DFT results

formula	symmetry	case	observed	method	bulk modulus [GPa]
wolframite InNbO4	-	-	bulk modulus 179 GPa (wolframite)	vdW-DF-cx	171
hexagonal Sc2TiB6	P6/mmm, hexagonal	-	-	PET-OMAD-S (machine-learned potential)	201
tetragonal Zr4IrCu	I422, tetragonal	-	-	r2SCAN	132
In3BiTe	P21/m	-	-	r²SCAN+rVV10	23
hexagonal Er3NiAl3Ge2	P-62m, hexagonal	-	-	r2SCAN	98
cubic BaSrRuH6	F-43m, cubic	-	-	r2SCAN	48
orthorhombic Sc4InS2	Cmcm, orthorhombic	-	-	r2SCAN	86
SiTe2	P-3m1	-	-	LDA	31
rhombohedral Sr3ZnNiO6	R-3c, rhombohedral	-	-	r²SCAN+U	128
monoclinic Rb4GeO4	P21/c, monoclinic	-	-	r2SCAN	30
tetragonal GaGe6Sb	I-42m, tetragonal	-	-	r2SCAN	63
Pt2Co3Rh	Pmm2	-	-	MACE-MPA-0 (machine-learned potential)	234
tetragonal CuTaGe	I4/mmm, tetragonal	-	-	PBEsol	193
tetragonal Mn2Fe3Pd3	P-4m2, tetragonal	-	-	r2SCAN	154
rhombohedral Y10CP	R-3m, rhombohedral	periodic 1/1 multilayer	-	SevenNet-0 (machine-learned potential)	49
tetragonal HfZr4TiSi4	P4/m, tetragonal	-	-	r2SCAN	141
La4Al	I4/m	-	-	r2SCAN	36
SrIrCuAl5	Imm2	-	-	r2SCAN	84
tetragonal Fe5Sn7	I4mm, tetragonal	-	-	r2SCAN	65
orthorhombic PdBi	Cmcm, orthorhombic	-	-	r²SCAN+rVV10	107
monoclinic GaAlB2As2P2	Pm, monoclinic	-	-	PBEsol	100
hexagonal Zr3Co2AuAl3	P-62m, hexagonal	-	-	r2SCAN	140
tetragonal LaYMg2	P4/mmm, tetragonal	-	-	r2SCAN	38
tetragonal Sc2Pd9Te	P4/mmm, tetragonal	-	-	r2SCAN	154